Calculated properties

Within DFT (r2SCAN), VFeNi6 in P4/mmm is found to have a volume scaling exponent of the magnetic moment of 0.69 and a bulk modulus under hydrostatic loading of 225 GPa.